{"formula": "Cr(110) in contact with polar orthorhombic hafnia-structured ZrO₂(100)", "xc": "r2SCAN+rVV10", "interfacial distance [Å]": 1.53}
{"formula": "W(110) in contact with Hf-ended SrHfO₃(101)", "xc": "r2SCAN+rVV10", "interfacial distance [Å]": 1.79}
{"formula": "W(110) in contact with YAlO₃(100)", "xc": "r2SCAN+rVV10", "interfacial distance [Å]": 1.85}
{"formula": "Pt(001) in contact with baddeleyite-structured HfO₂(111)", "xc": "r2SCAN+rVV10", "interfacial distance [Å]": 1.78}
{"formula": "Al₃Sc(111) in contact with rock salt-structured TaN(110)", "xc": "r2SCAN+rVV10", "interfacial distance [Å]": 2.09}
{"formula": "Al₃Sc(111) in contact with NaF(110)", "xc": "r2SCAN+rVV10", "interfacial distance [Å]": 2.24}
{"formula": "Ru(0001) in contact with PbWO₄(001)", "xc": "r2SCAN+rVV10", "interfacial distance [Å]": 1.88}
{"formula": "Ni(111) on InTaO4(−111) (wolframite structure)", "xc": "r2SCAN+rVV10", "interfacial distance [Å]": 1.55}
{"formula": "Au(001) in contact with AlF₃(10−10)", "xc": "r2SCAN+rVV10", "interfacial distance [Å]": 2.55}
{"formula": "Be(0001) in contact with β-gallia-structured Ga₂O₃(100)", "xc": "r2SCAN+rVV10", "interfacial distance [Å]": 2.42}
{"formula": "Pt₃Sn(111) in contact with rutile-structured TiO₂(110)", "xc": "r2SCAN+rVV10", "interfacial distance [Å]": 2.06}
{"formula": "Nb(110) in contact with HfC(110)", "xc": "r2SCAN+rVV10", "interfacial distance [Å]": 1.34}
{"formula": "CuPd(110) in contact with LaAlO₃(11−20)", "xc": "r2SCAN+rVV10", "interfacial distance [Å]": 1.81}